Simulation summary

Compound, Space group, Functional, Remark, Result
Ba₃SrMo₄O₁₆, "P1, No. 1", r2SCAN meta-GGA, signs depend on the cell's orientation, second-order nonlinear coefficient d33 -0.20 pm/V; second-order nonlinear coefficient d16 0.17 pm/V; second-order nonlinear coefficient d32 0.10 pm/V; second-order nonlinear coefficient d22 -0.08 pm/V; second-order nonlinear coefficient d13 0.07 pm/V; second-order nonlinear coefficient d23 -0.07 pm/V
wurtzite gallium(III) phosphide, "P6₃mc, No. 186", r2SCAN meta-GGA, signs depend on the cell's orientation, second-order nonlinear coefficient d33 56.1 pm/V; second-order nonlinear coefficient d31 -14.7 pm/V
monoclinic gallium sesquisulfide, -, r2SCAN meta-GGA, signs depend on the cell's orientation, second-order nonlinear coefficient d33 27.4 pm/V; second-order nonlinear coefficient d11 -18.2 pm/V; second-order nonlinear coefficient d12 18.0 pm/V; second-order nonlinear coefficient d32 -12.4 pm/V; second-order nonlinear coefficient d31 -9.84 pm/V; second-order nonlinear coefficient d13 1.24 pm/V
InGaP₂S₈, "P222, No. 16", r2SCAN meta-GGA, signs depend on the cell's orientation, second-order nonlinear coefficient d14 2.84 pm/V
CdZnTeSe, R3m, r2SCAN meta-GGA, signs depend on the cell's orientation, second-order nonlinear coefficient d33 -45.1 pm/V; second-order nonlinear coefficient d22 39.5 pm/V; second-order nonlinear coefficient d31 29.4 pm/V
SrAgRhF6, P312, r2SCAN meta-GGA, signs depend on the cell's orientation, second-order nonlinear coefficient d22 1.30 pm/V
ordered MgTe₀.₅S₀.₅, "P3m1, No. 156", r2SCAN meta-GGA, signs depend on the cell's orientation, second-order nonlinear coefficient d31 1.69 pm/V; second-order nonlinear coefficient d33 -1.63 pm/V; second-order nonlinear coefficient d22 -0.79 pm/V